crystal, space group, theory, decomposition energy (negative if stable) [meV per atom], density of states at the Fermi level [per eV per atom]
trigonal Cu2SeS, P3m1, r2SCAN, 35, 0.74